Simulation summary

Calculations on monoclinic AuSnSbTe3 in No. 11 with r2SCAN+rVV10 yield a unit cell volume (12 atoms) of 358.1 Å³.
With DFT-PBE, we obtain for tetragonal Li4LaMg4Al4 in No. 139 a volume of the unit cell of 520.3 Å³, a number of formula units Z of 2 and a volume per atom of 20.01 Å³.
Calculations on FeSnPb in Ima2 with SevenNet-l3i5 (machine-learned potential) yield a volume of the conventional unit cell of 251.7 Å³ and a number of atoms in the cell of 12.
Calculations on B1 common salt with rSCAN yield a volume of the unit cell (8 atoms) of 172.2 Å³.